First-principles data

## Cd2Zn4SOTe4 in C2
r²SCAN results
average nearest-neighbor distance around S (CN = 4): 2.558 Å
average nearest-neighbor distance around O (CN = 4): 2.161 Å